Simulation summary

Nb2W3B2 (C2/m) by DFT-r2SCAN → quadrupole coupling size (B) 0.305 MHz, highest NQR line (B) 0.155 MHz
Nb6MnRu (I4/mmm) by DFT-r2SCAN → quadrupole coupling size (Ru) 75.3 MHz, highest NQR line (Ru) 22.6 MHz
Li2PaUO6 (R-3) by DFT-r2SCAN → quadrupole coupling size (O) 0.596 MHz, highest NQR line (O) 0.168 MHz
Ca2Pd6As2P3 (I4/mmm) by DFT-r2SCAN → quadrupole coupling size (As) 79.2 MHz, highest NQR line (As) 39.6 MHz
Pd2AuIn2 (P4/mbm) by DFT-r2SCAN → quadrupole coupling size (In) 206 MHz, highest NQR line (In) 32.6 MHz
BaAuGa2 (Cmcm) by DFT-r2SCAN → quadrupole coupling size (Ga) 18.4 MHz, highest NQR line (Ga) 9.33 MHz
La2MgIn8 (P4/mmm) by DFT-r2SCAN → quadrupole coupling size (Mg) 1.51 MHz, highest NQR line (Mg) 0.453 MHz
Cs2TiCu2Po4 (C222) by r2SCAN+rVV10 → quadrupole coupling size (Ti) 0.305 MHz, highest NQR line (Ti) 0.059 MHz, field gradient Vzz (Po) 27.5 ×10²¹ V/m², field gradient's asymmetry (Po) 0.74
Cu2InGe (P21/m) by DFT-r2SCAN → quadrupole coupling size (In) 84.7 MHz, highest NQR line (In) 13.9 MHz, field gradient Vzz (Ge) -8.92 ×10²¹ V/m², field gradient's asymmetry (Ge) 0.37, quadrupole coupling size (Ge) 42.3 MHz, highest NQR line (Ge) 6.97 MHz
Ca4Al6PoO12 (I-43m) by DFT-r2SCAN → quadrupole coupling size (Al) 4.03 MHz, highest NQR line (Al) 1.21 MHz, field gradient Vzz (Po) 0.00 ×10²¹ V/m², field gradient Vzz (O) 2.33 ×10²¹ V/m², field gradient's asymmetry (O) 0.52, quadrupole coupling size (O) 1.44 MHz
MgPt4Ge2 (P42/mnm) by DFT-r2SCAN → quadrupole coupling size (Ge) 33.0 MHz, highest NQR line (Ge) 5.33 MHz
BaNi2Sn2 (C2/m) by DFT-r2SCAN → quadrupole coupling size (Ni) 8.88 MHz, highest NQR line (Ni) 4.77 MHz, field gradient Vzz (Sn) 17.2 ×10²¹ V/m², field gradient's asymmetry (Sn) 0.42